DFT results

| crystal | symmetry | functional | unit cell volume (Z = 1) [Å³] |
|---|---|---|---|
| TiCaO3 | P4mm, tetragonal | MACE-MPA-0 (machine-learned potential) | 65.31 |